When Ni6In5Sn [R32] is calculated with r2SCAN+rVV10, the unit cell volume (hexagonal axes) is 613.3 Å³ and the number of formula units Z is 3.
We ran r2SCAN on tetragonal CaFeCoP2 [I-4m2] and found that its conventional cell volume (Z = 2) is 148.2 Å³.
When orthorhombic Nb2Ru2CN [Imma] is calculated with GAM, the unit cell volume (24 atoms) is 290.9 Å³.
We ran r2SCAN on tetragonal BaPd4Sb4 [I4/m] and found that its cell volume is 409.1 Å³ and its number of atoms in the cell is 18.
When monoclinic Cu13Ta4Nb8O36 [C2/m] is calculated with r2SCAN, the unit cell volume (Z = 2) is 1674 Å³ and the volume per atom is 13.72 Å³.
We ran PBEsol on tetragonal GdCoAl5 [P4/mmm] and found that its cell volume V is 118.5 Å³ and its number of formula units Z is 1.
We ran r2SCAN on La3NbPd12 [P4/mmm] and found that its conventional cell volume is 283.0 Å³, its number of atoms in the cell is 16 and its volume per atom is 17.69 Å³.
We ran PBE on double perovskite barium nickel tungstate and found that its unit cell volume is 543.5 Å³ and its number of formula units Z is 4.
When triclinic Nb2VFe3Ir3Ni3 [P-1] is calculated with SevenNet-l3i5 (machine-learned potential), the volume of the unit cell (Z = 1) is 158.7 Å³.
We ran r2SCAN on orthorhombic Tm3Al4 [Immm] and found that its volume of the conventional unit cell (14 atoms) is 304.6 Å³ and its volume per atom is 21.76 Å³.
We ran r2SCAN+D4 on triclinic Hg5O4Cl2 [P-1] and found that its unit cell volume (Z = 1) is 214.4 Å³ and its volume per atom is 19.49 Å³.
We ran GFN1-xTB (tight binding) on trigonal In3P2As [P3m1] and found that its volume of the unit cell (12 atoms) is 324.7 Å³ and its volume per atom is 27.06 Å³.
When tetragonal Fe2Ga2Ge3 [P4/nmm] is calculated with r2SCAN, the cell volume is 227.1 Å³, the number of formula units Z is 2 and the volume per atom is 16.22 Å³.
When monoclinic TiNiAl6 [C2] is calculated with r2SCAN, the cell volume (Z = 6) is 708.1 Å³.
When orthorhombic ScZr2Bi [Cmcm] is calculated with r2SCAN, the unit cell volume (Z = 4) is 390.4 Å³.
We ran HSE06 on rhombohedral MgCd2ZnO4 [R3m] and found that its volume of the conventional unit cell (hexagonal axes) is 336.4 Å³, its number of atoms in the cell is 24 and its volume per atom is 14.02 Å³.
We ran r2SCAN on RbMn2RuO6 [C2/m] and found that its unit cell volume (40 atoms) is 500.0 Å³.
We ran LDA on perovskite YTiO3 [Pnma] and found that its unit-cell volume is 218.4 Å³ and its number of formula units Z is 4.
We ran PET-OMat-S (machine-learned potential) on monoclinic In2BiSbS4 [C2/m] and found that its volume of the conventional unit cell is 418.9 Å³ and its number of atoms in the cell is 16.
When hexagonal Ti4AuSnC2 [P-6m2] is calculated with r2SCAN, the cell volume (8 atoms) is 114.9 Å³.
When CoFe3O6 [P-1] is calculated with r2SCAN+U, the unit-cell volume is 201.0 Å³ and the number of formula units Z is 2.
When triclinic Ni8PdAuSn2 [P-1] is calculated with PBEsol, the volume of the conventional unit cell (Z = 1) is 152.4 Å³.
We ran r2SCAN on UFe4Si4 [I4/m] (remark: not the ground state; doubtful) and found that its cell volume V (Z = 2) is 258.8 Å³.
We ran PET-OMAD-S (machine-learned potential) on hexagonal ScCd2 [P6/mmm] and found that its volume of the unit cell (Z = 1) is 62.68 Å³.
We ran PBEsol on tetragonal Ti4CoAu3 [P4/mmm] and found that its unit cell volume is 122.9 Å³ and its number of atoms in the cell is 8.
We ran r2SCAN on triclinic Cu2Mo3Se4 [P-1] and found that its unit cell volume is 353.3 Å³ and its number of formula units Z is 2.
We ran r2SCAN on tetragonal YFeGeH [P4/nmm] and found that its volume of the unit cell is 117.4 Å³ and its number of atoms in the cell is 8.
When monoclinic Y6SiSe3S2 [C2/m] is calculated with r2SCAN, the unit cell volume is 559.0 Å³ and the number of formula units Z is 2.
When Rb3As7 [P21] is calculated with r2SCAN+rVV10, the cell volume V (Z = 2) is 663.4 Å³ and the volume per atom is 33.17 Å³.
When orthorhombic CaIrIn2 [Cmcm] is calculated with PBEsol, the unit cell volume is 349.9 Å³ and the number of atoms in the cell is 16.
We ran r2SCAN on monoclinic Li2SrCa3Mg4Al2N8 [C2/m] and found that its conventional cell volume is 501.6 Å³ and its number of formula units Z is 2.
We ran vdW-DF3-opt2 on cubic Al4PN3 [Pm-3m] and found that its unit cell volume (8 atoms) is 84.32 Å³.